Calculated properties

At the r²SCAN+rVV10 level, PbTe2 in Pa-3 shows a shear modulus G of 6.4 GPa, a Young modulus of 18.1 GPa, a ν of 0.41, a ρ of 6.77 g cm⁻³, an incompressibility K of 35.0 GPa and a universal elastic anisotropy (AU) of 0.88.
According to r²SCAN+rVV10 shifted to the HSE06 gap, ZnN4H8Cl2 in C2/m has a refractive index n along [010] at λ = 589 nm of 1.71, a n (λ = 589 nm, E at 28° to c) of 1.73 and an index of refraction at 12° to the a-axis for a wavelength of 589 nm of 1.79.
At the r2SCAN meta-GGA level, Pd2AgSi4 in R-3m shows a Pd 4d projected DOS at the Fermi level (states/eV per Pd atom) of 0.16, an Ag 4d projected DOS at the Fermi level (states/eV per Ag atom) of 0.098 and a Si 3p projected DOS at the Fermi level (states/eV per Si atom) of 0.33.
At the r²SCAN+rVV10 level, PbBAsS4 in P2_1 shows an E_hull of 12 meV per atom, a cohesive energy per atom of 3.98 eV per atom, a ρ of 4.42 g cm⁻³ and a spin-orbit-corrected formation energy per atom of -0.414 eV per atom.
According to r²SCAN+rVV10, Ba2CeInSe5 in Cmc2_1 has a magnetic moment per atom of 0.11 Bohr magnetons per atom.
At the r²SCAN+rVV10 level, Na4CdP2 in R-3m shows an EFG tensor eigenvalue Vzz for Cd of -34.2 ×10²¹ V/m², an asymmetry parameter η of the Cd EFG tensor of 0.00, an EFG tensor eigenvalue Vzz for P of 4.62 ×10²¹ V/m² and an asymmetry parameter η of the P EFG tensor of 0.00.
According to r2SCAN meta-GGA, CdAu2F12 in C2/c has an E_hull of 0.0 meV per atom, a cohesive energy per atom of 2.56 eV per atom, a ρ of 5.57 g cm⁻³ and a spin-orbit-corrected formation energy per atom of -1.367 eV per atom.
At the r2SCAN meta-GGA level, YSc2Mg3 in P4/mmm shows a mean atoms-in-molecules (AIM) basin volume for Y of 23.3 Å^3, a mean atoms-in-molecules (AIM) basin volume for Sc of 18.9 Å^3 and a mean atoms-in-molecules (AIM) basin volume for Mg of 29.2 Å^3.
At the r2SCAN meta-GGA level, Sc5ZrZn6 in Cmmm shows a volume scaling exponent of the magnetic moment of 1.00 and an incompressibility K of 86.2 GPa.
According to r2SCAN meta-GGA, Sc5Si6 in Cmmm has a stiffness coefficient c11 of 225 GPa, a stiffness coefficient c12 of 39.8 GPa, a stiffness coefficient c13 of 78.1 GPa, a stiffness coefficient c22 of 253 GPa, a stiffness coefficient c23 of 45.4 GPa and a stiffness coefficient c33 of 160 GPa.
At the r2SCAN meta-GGA level, Y2Cu7Ga3 in P2/m shows a real permittivity ε′ at 633 nm of -7.8 and an ε″(633 nm) of 8.6.
According to r²SCAN+U, a randomly substituted solid solution of (V0.125In0.875)2O3 in R-3c has a ΔHf of -1.98 eV per atom.
According to r²SCAN+U, ordered Ba0.125Sr0.875MoO3 in P2 has an electron effective mass m* of 1.50 mₑ.
At the r2SCAN meta-GGA level, Ni4Rh3Cu in I4/mmm shows a real permittivity ε′ at 633 nm of -17 and an ε″(633 nm) of 27.
At the r2SCAN meta-GGA level, Co_Cu (site 1 of 2) in Sr2Cu3O5 in Cmmm (sublattice concentration 1/12) shows an a-axis lattice constant of 3.930 Å, a unit-cell parameter b of 19.28 Å, a lattice parameter c of 3.479 Å, an avg. dopant–NN distance (4 neighbors) of 1.933 Å and a change in cell volume per atom of 0.226 %.
According to rVV10, a 2D sheet of NbMo2Se6 in Cm (1 layer thick) has a cleavage energy Ecl of 0.51 J m-2.
At the HSE06 hybrid DFT level, GeN2S2O8F6 in C2/m shows a computed Eg (direct) of 3.52 eV.
Experiment gives ZnSeO3 (phase not stated) a formation enthalpy of -155.9 kcal/mol (298 K). At the vdW-DF3-opt2 level, ZnSeO3 in Pbca shows a ΔHf of -1.19 eV per atom.
At the r²SCAN+rVV10 with HSE06 band edges level, the monoclinic MgWO4 (010)/orthorhombic SrCaSi (100) interface shows a valence-band offset (film minus the substrate) of -4.36 eV and a conduction-band offset (film minus the substrate) of -0.388 eV.
At the HSE06 hybrid DFT level, Ru_Ge in pyrochlore In2Ge2O7 (sublattice concentration 1/8) (remark: doubtful: it includes the strain energy of another functional's geometry) shows an energy of substitution of 2.15 eV.
Experimentally, FeAlO3 (Pna21) has a saturation moment per atom of 0.08 μB (orthorhombic, powder, approximate, spontaneous magnetization per Fe). At the r²SCAN+U level, orthorhombic FeAlO3 shows a magnetic moment per atom of 0.00 Bohr magnetons per atom.
According to r2SCAN meta-GGA, SrNbSi2O7 in C2 has a stiffness coefficient c44 of 91.8 GPa, a stiffness coefficient c55 of 95.5 GPa, a stiffness coefficient c66 of 60.7 GPa, a stiffness coefficient c15 of -17.6 GPa, a stiffness coefficient c25 of 41.7 GPa and a stiffness coefficient c35 of 13.1 GPa.
At the r²SCAN+U level, Li2Ni3AsO8 in R-3 (at 300 K) shows a 50% quantile of the κL-weighted phonon frequency distribution of 85 1/cm and a 90% quantile of the κL-weighted phonon frequency distribution of 185 1/cm.
According to r²SCAN+rVV10, C2H8NBr in P2_1/m has a ΔHf of -0.36 eV per atom.
At the r2SCAN meta-GGA level, SrCo2P4 in I4/mmm shows a number of 3d electrons per cobalt atom in filled states of 8.0, a Co 3d-band center vs. EF (occupied states) of -2.30 eV, a number of 3p electrons per phosphorus atom in filled states of 3.7 and a P 3p-band center vs. EF (occupied states) of -4.72 eV.
According to r²SCAN+rVV10 shifted to the HSE06 gap, NaSr3Br7 in Cmcm has a long-wavelength index of refraction of 1.74, an optical dielectric constant of 3.03, a refractive index n (λ = 589 nm) of 1.77, a static electronic birefringence of 0.009, a birefringence (λ = 589 nm) of 0.009 and an Abbe number (νd) of 35.
At the r2SCAN meta-GGA level, RbCr3S5 in C2/m shows an rms vibrational amplitude of rubidium along a single axis at T = 0 K of 0.051 Å, an rms vibrational amplitude of chromium along a single axis at T = 0 K of 0.042 Å and an rms vibrational amplitude of sulfur along a single axis at T = 0 K of 0.048 Å.
At the r²SCAN+rVV10 level, Ag4Se in P-1 shows a magnetic moment per atom of 0.00 Bohr magnetons per atom.
At the r²SCAN with HSE06 band edges level, Co on Ti's site in SrTiO3 in R-3c (remark: further charges may be stable; By its imaginary polar vibration the perfect crystal would distort at 0 K, and these numbers are for the undistorted form) shows a zero-phonon transition energy for electron capture by the q = 0 defect of 2.17 eV, a dFC (electron capture, initial charge state 0) of 0.73 eV, a mean phonon energy ħω for electron capture at q = 0 of 74 meV, a lower bound on the Huang–Rhys factor S for electron capture in charge state 0 of 9.8 and a free-to-bound emission peak (radiative electron capture, initial q = 0) of 1.45 eV.
According to r2SCAN meta-GGA, the Ta_Hf–Sr_Hf center in ordered Hf0.5Zr0.5O2 in Pc (ordered alloy) (remark: the host may rearrange around Sr_Hf–Ta_Hf(+1)) has a trap level Et − Ev (+1/-1) of 0.26 eV.
At the WC level, the (11-20) surface of LuCuZnAs2 in P3m1 (8.1 Å film) shows a computed band-gap energy of 0.55 eV.
At the r²SCAN+U level, MgMn(SeO4)2 in I-4m2 (300 K) shows a phonon thermal conductivity in the a direction inside one 100 nm grain of 1.9 W/(m·K), an intragranular κ_lat along the b axis (grain size 100 nm) of 1.9 W/(m·K) and a lattice thermal conductivity along the c axis within a single 100 nm grain of 1.8 W/(m·K).